| Formula | Symmetry | Theory | Result |
|---|---|---|---|
| Zr₄₈IrSi₁₅ | P1 | r2SCAN | volume of the unit cell (Z = 1) 1325 Å³ |
| Y4RuAg3 | P4/mmm | r2SCAN+rVV10 | volume of the unit cell (8 atoms) 179.0 Å³; volume per atom 22.37 Å³ |
| Pt6SnPb5 | R32 | rev-vdW-DF2 | volume of the unit cell (hexagonal axes, Z = 3) 824.3 Å³ |
| PbSnCl₄ | R3̄m | PBEsol | volume of the unit cell (hexagonal axes, Z = 3) 484.1 Å³ |
| SnGeSi | C2/m | PBE | volume of the unit cell (Z = 4) 318.4 Å³ |
| ScInN₂ | C2/m | PBEsol | volume of the unit cell (24 atoms) 285.3 Å³ |
| LiMgCl2Br | P21/m | HSE06 | volume of the unit cell 229.7 Å³; number of formula units Z 2 |
| Al₄Si₁₃C₁₅PN₃ | P3 | r2SCAN | volume of the unit cell (36 atoms) 373.7 Å³ |
| Re₃PtB₅ | P3m1 | PBE | volume of the unit cell (9 atoms) 92.97 Å³ |
| RuO(SeO₃) | C2/m | HSE06+D3 | volume of the unit cell (24 atoms) 284.4 Å³ |
| MgPt2Si2 | C2/m | HSE06 | volume of the unit cell (10 atoms) 164.0 Å³ |
| ScTiCu₄ZnAl | P4/mmm | r2SCAN | volume of the unit cell (8 atoms) 110.6 Å³ |